Calculated properties

Within r²SCAN+U, CeYbSi2O7 (C2) is found to have an average Ce Bader charge of 2.32 e, an average Yb Bader charge of 2.13 e, an average Si Bader charge of 3.32 e and an average O Bader charge of -1.58 e.
Within r²SCAN+U, ZnGaCrO4 (Imma) is found to have an average Zn Bader charge of 1.34 e, an average Ga Bader charge of 1.99 e, an average Cr Bader charge of 1.86 e and an average O Bader charge of -1.30 e.
La4Sb2TeS (Imma) was studied in r²SCAN+rVV10, where its average La Bader charge equals 1.57 e, its average Sb Bader charge equals -1.67 e, its average Te Bader charge equals -1.41 e and its average S Bader charge equals -1.52 e.
TiTcFeSb (F-43m) was studied in r2SCAN, where its average Ti Bader charge equals 1.34 e, its average Tc Bader charge equals -0.84 e, its average Fe Bader charge equals -0.36 e and its average Sb Bader charge equals -0.13 e.
CsAuI2Br (I4/mmm) was studied in r²SCAN+rVV10, where its average Cs Bader charge equals 0.85 e, its average Au Bader charge equals 0.16 e, its average I Bader charge equals -0.27 e and its average Br Bader charge equals -0.47 e.
Within r2SCAN, ScPt2Ga2 (P21/m) is found to have an average Sc Bader charge of 1.70 e, an average Pt Bader charge of -1.36 e and an average Ga Bader charge of 0.51 e.
BaSr2LaIn4 (R-3m) was studied in r2SCAN, where its average Ba Bader charge equals 1.07 e, its average Sr Bader charge equals 1.29 e, its average La Bader charge equals 1.25 e and its average In Bader charge equals -1.23 e.
ThAu2Al2 (P4/nmm) was studied in r2SCAN, where its average Th Bader charge equals 1.84 e, its average Au Bader charge equals -2.58 e and its average Al Bader charge equals 1.66 e.
Within r2SCAN, Zr2AlSe (Cmcm) is found to have an average Zr Bader charge of 1.17 e, an average Al Bader charge of -0.99 e and an average Se Bader charge of -1.34 e.
Within r2SCAN, Mg2ScNbO6 (R3) is found to have an average Mg Bader charge of 1.76 e, an average Sc Bader charge of 2.11 e, an average Nb Bader charge of 2.87 e and an average O Bader charge of -1.42 e.
Within r2SCAN, LaGaAl2 (Cmcm) is found to have an average La Bader charge of 1.30 e, an average Ga Bader charge of -1.12 e and an average Al Bader charge of -0.09 e.
Within r²SCAN+rVV10, C18H13BrN2O2 (Pc) is found to have an average C Bader charge of 0.13 e, an average H Bader charge of 0.14 e, an average O Bader charge of -1.23 e, an average N Bader charge of -0.86 e and an average Br Bader charge of -0.10 e.
MgZr2Au2 (P4/mbm) was studied in r2SCAN, where its average Mg Bader charge equals 1.39 e, its average Zr Bader charge equals 1.58 e and its average Au Bader charge equals -2.28 e.
Within r2SCAN, PuGa6 (P4/nbm) is found to have an average Pu Bader charge of 1.20 e and an average Ga Bader charge of -0.20 e.
CaNbRh (P4/nmm) was studied in r²SCAN+rVV10, where its average Ca Bader charge equals 1.13 e, its average Nb Bader charge equals 0.74 e and its average Rh Bader charge equals -1.80 e.
Ba2PN3 (Cmce) was studied in r2SCAN, where its average Ba Bader charge equals 1.43 e, its average P Bader charge equals 3.39 e and its average N Bader charge equals -2.08 e.
Sr3N (P63/mcm) was studied in r²SCAN+rVV10, where its average Sr Bader charge equals 0.69 e and its average N Bader charge equals -2.06 e.
Within r2SCAN, La2RuRh3 (P63/mmc) is found to have an average La Bader charge of 1.33 e, an average Ru Bader charge of -0.46 e and an average Rh Bader charge of -0.73 e.
Fr3Rb(TeO3)2 (P-3m1) was studied in r²SCAN+rVV10, where its average Fr Bader charge equals 0.86 e, its average Rb Bader charge equals 0.88 e, its average Te Bader charge equals 2.10 e and its average O Bader charge equals -1.28 e.
Ag5Au2Zn5 (C2/m) was studied in r2SCAN, where its average Ag Bader charge equals -0.09 e, its average Au Bader charge equals -0.65 e and its average Zn Bader charge equals 0.35 e.
Within r2SCAN, Ra2CaRuO6 (Fm-3m) is found to have an average Ra Bader charge of 1.63 e, an average Ca Bader charge of 1.56 e, an average Ru Bader charge of 2.24 e and an average O Bader charge of -1.18 e.
scheelite-type BaWO4 (I41/a) was studied in r2SCAN, where its average Ba Bader charge equals 1.69 e, its average W Bader charge equals 2.95 e and its average O Bader charge equals -1.16 e.
Cs2Ca(CO3)2 (R-3m) was studied in r2SCAN, where its average Cs Bader charge equals 0.87 e, its average Ca Bader charge equals 1.67 e, its average C Bader charge equals 2.34 e and its average O Bader charge equals -1.35 e.
Within r2SCAN, Ca2RhIr3 (R-3m) is found to have an average Ca Bader charge of 1.37 e, an average Rh Bader charge of -0.52 e and an average Ir Bader charge of -0.74 e.